DFT results

SevenNet-l3i5 (machine-learned potential) predicts that PbPtN (P42/mmc) has an average volume per atom of 20.7 A^3/atom.

r²SCAN+SOC predicts that IrRhAl4 (C2/m) has an average volume per atom of 14.0 A^3/atom.